We ran PBEsol+DMFT on CrHf2NbN4 [C2/m] (fixed CrTi2NbN4 cell) and found that its largest lasting moment of a d shell in the paramagnet is 0.909 μB, its largest instantaneous moment of a d shell is 1.970 μB and its mass enhancement of the quasiparticles is 1.877.